Calculated properties

When intermetallic Ca3Pd8Pt (space group No. 166) is calculated with r²SCAN, the average QTAIM charge of Ca is 1.42 e, the average QTAIM charge of Pd is -0.42 e and the average QTAIM charge of Pt is -0.87 e. When the indium chromium selenide InCrSe2 (space group No. 160) is calculated with r²SCAN, the average QTAIM charge of In is 0.62 e, the average QTAIM charge of Cr is 1.25 e and the average QTAIM charge of Se is -0.94 e. We ran r²SCAN on intermetallic Pd8Au3 (space group No. 12) and found that its average QTAIM charge of Pd is 0.05 e and its average QTAIM charge of Au is -0.15 e. We ran r²SCAN on La3O3(AsO4) (space group No. 12) and found that its average QTAIM charge of La is 2.17 e, its average QTAIM charge of As is 2.79 e and its average QTAIM charge of O is -1.33 e. We ran r²SCAN on the silver gold phosphide AgAuP4 (space group No. 65) and found that its average QTAIM charge of Ag is 0.24 e, its average QTAIM charge of Au is -0.07 e and its average QTAIM charge of P is -0.04 e. We ran r²SCAN on the sodium lithium tantalum selenide NaLiTa2Se4 (space group No. 164) and found that its average QTAIM charge of Na is 0.84 e, its average QTAIM charge of Li is 0.89 e, its average QTAIM charge of Ta is 1.44 e and its average QTAIM charge of Se is -1.15 e. We ran r²SCAN+rVV10 on Na3Ca2TaSe6 (space group C2/m) and found that its average QTAIM charge of Na is 0.86 e, its average QTAIM charge of Ca is 1.47 e, its average QTAIM charge of Ta is 2.07 e and its average QTAIM charge of Se is -1.26 e. When intermetallic TiPt2Au (space group No. 123) is calculated with r²SCAN, the average QTAIM charge of Ti is 1.70 e, the average QTAIM charge of Pt is -0.73 e and the average QTAIM charge of Au is -0.23 e.